Computed values

At the PBEsol level, YCuSi in P-62m shows a unit cell volume (Z = 3) of 156.7 Å³.

At the LDA level, Mg2SeTe in P3m1 shows a unit cell volume of 114.4 Å³, a number of atoms in the cell of 4 and a volume per atom of 28.60 Å³.

According to LDA, BAl5N5P in P3m1 has a unit cell volume of 127.0 Å³ and a number of atoms in the cell of 12.

According to r2SCAN, CeCoGe3 in I4mm has a unit cell volume (Z = 2) of 180.7 Å³.

According to r2SCAN+rVV10, Hf2TiS6 in C2/m has a unit cell volume (Z = 2) of 385.2 Å³.

According to r2SCAN, Mo has a unit cell volume of 31.27 Å³, a number of atoms in the cell of 2 and a volume per atom of 15.63 Å³.

At the r2SCAN+rVV10 level, CuBS2 in I-42d shows a unit cell volume of 223.0 Å³ and a number of atoms in the cell of 16.

At the vdW-DF2 level, PdAs in Cmc2_1 shows a unit cell volume of 490.1 Å³ and a number of atoms in the cell of 24.

According to HSE06, SnFe3Ge2 in P6/mmm has a unit cell volume (Z = 1) of 99.97 Å³.

At the PBE level, CsSbCl6 in C2/c shows a unit cell volume of 1104 Å³ and a number of formula units Z of 4.

According to r2SCAN+rVV10, Na3TaS4 in P-42_1c has a unit cell volume of 360.6 Å³, a number of formula units Z of 2 and a volume per atom of 22.54 Å³.

According to SevenNet-0 (machine-learned potential), CaSb2O6 in Fm-3m has a unit cell volume of 489.5 Å³ and a number of atoms in the cell of 36.

At the r2SCAN level, ScZr4N in C2/c shows a unit cell volume of 488.2 Å³ and a number of atoms in the cell of 24.

At the r2SCAN level, SrNi2Ir in R-3m shows a unit cell volume (hexagonal axes) of 232.4 Å³ and a number of formula units Z of 3.

According to PBEsol, RbAg2Cl3 in Immm has a unit cell volume of 309.5 Å³ and a number of atoms in the cell of 12.

At the PET-OMat-S (machine-learned potential) level, KNaGa2Si2 in P4mm shows a unit cell volume of 144.8 Å³ and a number of formula units Z of 1.